Simulation summary

cubic Cl6Cs2KU (Fm-3m) by r2SCAN+U -> mean Cs Bader volume 45.1 Å^3, mean K Bader volume 19.5 Å^3, mean U Bader volume 21.2 Å^3, mean Cl Bader volume 39.1 Å^3
tetragonal Ge4IrPd3Sr2 (P-4m2) by r2SCAN meta-GGA -> mean Sr Bader volume 17.8 Å^3, mean Ir Bader volume 23.4 Å^3, mean Pd Bader volume 21.0 Å^3, mean Ge Bader volume 18.1 Å^3
orthorhombic Co2Hf3Ni (Cmmm) by r2SCAN meta-GGA -> mean Hf Bader volume 14.2 Å^3, mean Co Bader volume 17.6 Å^3, mean Ni Bader volume 17.6 Å^3
Dy3Ru4Al12 (P63/mmc) by r2SCAN meta-GGA -> mean Dy Bader volume 17.0 Å^3, mean Ru Bader volume 35.2 Å^3, mean Al Bader volume 10.3 Å^3
rhombohedral O12ReY6 (R-3) by r2SCAN meta-GGA -> mean Y Bader volume 12.4 Å^3, mean Re Bader volume 9.8 Å^3, mean O Bader volume 14.3 Å^3
rhombohedral Eu2HN (R-3m) by r2SCAN meta-GGA -> mean Eu Bader volume 20.4 Å^3, mean N Bader volume 16.4 Å^3, mean H Bader volume 11.8 Å^3
HfTiAu6 (C2/m) by r2SCAN meta-GGA -> mean Hf Bader volume 12.7 Å^3, mean Ti Bader volume 10.4 Å^3, mean Au Bader volume 19.5 Å^3
tetragonal CoP2RuSr (I-4m2) by r2SCAN meta-GGA -> mean Sr Bader volume 18.4 Å^3, mean Co Bader volume 12.0 Å^3, mean Ru Bader volume 16.7 Å^3, mean P Bader volume 20.2 Å^3
tetragonal La3Sn (I4/mmm) by r2SCAN meta-GGA -> mean La Bader volume 29.3 Å^3, mean Sn Bader volume 40.8 Å^3
monoclinic Cr2Rb2S6U (C2/m) by r2SCAN+rVV10 -> mean Rb Bader volume 27.3 Å^3, mean Cr Bader volume 10.0 Å^3, mean U Bader volume 19.1 Å^3, mean S Bader volume 28.2 Å^3
trigonal Rh12Si7Y2 (P-3) by r2SCAN meta-GGA -> mean Y Bader volume 14.2 Å^3, mean Rh Bader volume 17.2 Å^3, mean Si Bader volume 10.7 Å^3
SrIr2Zn5 (Immm) by r2SCAN meta-GGA -> mean Sr Bader volume 19.9 Å^3, mean Ir Bader volume 25.4 Å^3, mean Zn Bader volume 16.5 Å^3
cubic Pt3Pu (Pm-3m) by r2SCAN meta-GGA -> mean Pu Bader volume 16.3 Å^3, mean Pt Bader volume 18.2 Å^3
rhombohedral AuFePt2 (R-3m) by r2SCAN meta-GGA -> mean Fe Bader volume 10.4 Å^3, mean Pt Bader volume 17.0 Å^3, mean Au Bader volume 16.6 Å^3
monoclinic In4LaZn (P2_1/m) by r2SCAN meta-GGA -> mean La Bader volume 25.4 Å^3, mean Zn Bader volume 18.4 Å^3, mean In Bader volume 26.4 Å^3
monoclinic Al7Co2Fe2 (C2/m) by r2SCAN meta-GGA -> mean Fe Bader volume 23.8 Å^3, mean Co Bader volume 21.3 Å^3, mean Al Bader volume 7.9 Å^3